Simulation summary

crystal  symmetry  method  result
Ra₃GaN₃  Cmcm  r²SCAN  unit cell volume 663.6 Å³; number of formula units Z 4
Ag2Te  I4/mmm  r²SCAN  unit cell volume 149.8 Å³; number of atoms in the cell 6
PtGeSe  Pca2₁  HSE  cell volume V (12 atoms) 219.6 Å³
BaPbMo₂O₈  I4̄  PET-OMAD-S (machine-learned potential)  unit cell volume 373.9 Å³; number of formula units Z 2
PtCu₃Al₄  Im3̄m  rVV10  unit-cell volume (16 atoms) 221.7 Å³
Ti₄FeC₂N₃  R3m  PET-OMat-S (machine-learned potential)  unit cell volume (hexagonal axes) 282.3 Å³; number of formula units Z 3
LaCu₂SnSb  P4/nmm  GGA-PBEsol  unit cell volume 208.4 Å³; number of formula units Z 2
Cd₂Hg₂SeTe₃  Cm  r²SCAN  cell volume 542.1 Å³; number of formula units Z 2; volume per atom 33.88 Å³